Simulation summary

| Formula | Space group | System | measured | Theory | Remark | Result |
|---|---|---|---|---|---|---|
| ζ-Fe2N-type W₂C | - | - | resistivity = 76 μΩ cm (orthorhombic) | r²SCAN | - | electron-phonon resistivity at 300 K 33 μΩ·cm |
| Cu₂SiSe₃ | Cc | - | density = 5.237 g/cm³ (β, monoclinic, X-ray density) | r2SCAN+rVV10 | - | theoretical density 5.32 g cm⁻³; E_compound − E_competing phases 17 meV atom⁻¹; E_coh per atom 3.87 eV/atom |
| C₂₈H₁₂F₄N₄O₂S₂ | P1̄ | at 1 GPa | - | HSE06+D3(BJ) | doubtful | m_e* 1.55 m₀ |
| Rb₃LaBi₂S₆ | C2/m | - | - | r2SCAN shifted to the HSE06 gap+SOC | - | n_∞ 2.57; clamped-ion dielectric permittivity ε(∞) 6.59; index of refraction at 589 nm 2.90; double refraction at long wavelengths 0.225; double refraction for 589 nm light 0.360; threshold energy for direct absorption of 1 per micrometer 2.53 eV |
| TiGaSb | P4/nmm | - | - | r²SCAN | - | E_form -0.3 eV/atom |
| NaIrF₆ | R3̄ | - | - | r2SCAN shifted to the HSE06 gap | - | n_∞ 1.64; clamped-ion dielectric permittivity ε(∞) 2.68; index of refraction at 589 nm 1.18; double refraction at long wavelengths 0.027; double refraction for 589 nm light 0.918; threshold energy for direct absorption of 1 per micrometer 1.99 eV |
| GeSe | R3̄m | temperature: 600 K | - | r2SCAN+rVV10 | - | median mean free path of heat-carrying phonons 14 nm; median phonon group velocity (heat-carrying modes) 2.0 km s⁻¹; median relaxation time τ of the heat carriers 5.9 ps |
| Mn₄RhAl | Amm2 | - | - | r²SCAN | - | E_form -0.3 eV/atom |
| CuSb₂F₈ | C2/m | - | - | r2SCAN+rVV10 | - | net magnetic moment μ 0.0 μB/atom |
| CaGaSbO₅ | C2/c | - | - | HSE | - | theoretical energy band gap 4.3 eV |
| BaLa2PtO5 | P4/mbm | - | - | GW (G0W0@r2SCAN) | - | theoretical energy band gap 4.0 eV |
| NiO | I4/mmm | - | NiO (Fm-3m): ordered moment = 1.81 μB (single crystal, for Ni, spin moment gS, neutron diffraction) | LDA+U | - | maximum local spin moment 1.778 μB |
| Tm (101̄0) [P6₃/mmc]/Hf₂S (0001) [P6₃/mmc] junction | - | - | - | r2SCAN+rVV10 | - | W_sep 3.18 J/m^2; d_min (film–substrate) 2.48 Å; ΔΦ (Tm relative to Hf₂S) -2.45 eV |
| BiGa2Al(BO3)4 | C2 | at 600 K | - | r²SCAN | - | phonon thermal conductivity along the a axis 3.4 W/m-K; lattice thermal conductivity along the b axis 3.5 W/m-K; κ_L along c 3.5 W/m-K |
| C₁₀H₁₀BCl₃CuF₄N₂S₂ | P1̄ | - | - | r2SCAN+rVV10 | - | m_e* 49.00 m₀ |
| AlSb | F-43m | - | - | r2SCAN+SOC | - | intrinsic conductivity per unit relaxation time (σ/τ) at T = 600 K 3.7e-05 ×10¹⁸ per Ω m s; intrinsic conductivity per unit relaxation time (σ/τ) at T = 900 K 0.0045 ×10¹⁸ per Ω m s |